Within DFT-r2SCAN, a neutral Al vacancy in Mo7Al6B28 (P6/m) (Al-rich) is found to have a defect formation energy of -0.1 eV.

The (10-14) surface of KCuSc2S4 (R3m) was studied in r2SCAN+rVV10, where its surface energy equals 0.6 J/m².

A missing Ge atom (v_Ge) in orthorhombic Sn3GeO8 (Immm) was studied in r2SCAN with HSE06 band edges (remark: further charges may be stable), where its transition level above valence band (-2/-3) equals 1.99 eV, its transition level below conduction band (-2/-3) equals 0.89 eV, its transition level above valence band (-3/-4) equals 2.41 eV and its transition level below conduction band (-3/-4) equals 0.46 eV.

hexagonal NiRu5 (P-6m2) (under an applied pressure of 20 GPa) was studied in PET-OMat-S (machine-learned potential), where its lowest optical phonon at the zone centre (negative if imaginary) equals 89.61 cm⁻¹.